Formula, Space group, Theory, Absorption of a small sphere in water (400 to 700 nm) [μm²/μm³], Absorption of a small sphere in water (700 to 1350 nm) [μm²/μm³]
Pt4LaGe12, "Im-3, #204", DFT-r2SCAN, 11, 6.9